Calculated properties

AgFe₅F₁₂ [Cmmm] by PBE+U => unit-cell volume 477.7 Å³, number of atoms in the cell 36